Simulation summary

[r2SCAN with HSE06 band edges] Na2Te2O5 (space group C2/c), Pr on Na's site, site 8f at 0.17 0.01 0.71 (remark: further charges may be stable): zero-phonon transition energy for hole capture by the q = 0 defect = 2.37 eV, structural relaxation energy after a defect of charge 0 captures a hole = 1.10 eV, average phonon energy ⟨ħω⟩ for hole trapping at a defect of charge 0 = 44 meV, Huang–Rhys factor S (lower bound, hole capture, q = 0) = 25.0, classical activation energy for non-radiative capture of a hole by the defect with charge 0 = 0.37 eV, luminescence peak if a centre of charge 0 captures a hole radiatively = 1.27 eV